crystal  space group  method  result
Sr₂Ga₂Ge  No. 12  DFT-PBEsol  cell volume (Z = 4) 526.3 Å³
MgZrTe2  P63/mmc  DFT-r2SCAN  cell volume 202.6 Å³; number of formula units Z 2